According to r2SCAN+rVV10, SnCdAsP (No. 9) has a magnetic moment of 0.00 μB per formula unit.

At the DFT (r2SCAN) level, Rh₂Tb₂Ge (No. 15) (remark: 4f moments left out) shows a net moment per formula unit of 0.00 μB.

According to hybrid DFT (HSE06), ScAgSeS (No. 160) has a magnetic moment of 0.00 μB/formula unit.

At the DFT (r2SCAN) level, Sc6IrO12 (R-3) shows a total magnetic moment per formula unit of 0.00 μB.

At the r2SCAN+rVV10 level, AgMoIO6 (P-421m) shows a total magnetic moment per formula unit of 0.00 μB.

According to DFT (r2SCAN), CoMgSb (No. 216) has a net magnetisation of 0.00 μB per formula unit.

According to DFT (r2SCAN), SrTmTl5Pb (Immm) (remark: 4f moments left out) has a total magnetic moment of 0.00 μB/formula unit.

According to hybrid DFT (HSE06), CuBO₂ (No. 122) has a magnetic moment of 0.00 μB per formula unit.

At the r2SCAN+rVV10 level, chalcopyrite cadmium silicon diarsenide shows a magnetic moment of 0.00 μB/formula unit.

At the r2SCAN+U level, vanadium(II) oxide (No. 63) shows a total magnetization per formula unit of 0.00 μB.

According to rev-vdW-DF2, HfVZr3S10 (P3m1) (remark: another spin order may be lower) has a total magnetic moment of 1.02 μB/formula unit.

At the DFT (r2SCAN) level, Zn₄KAsTe₃ (No. 186) shows a total magnetic moment of 0.00 μB per formula unit.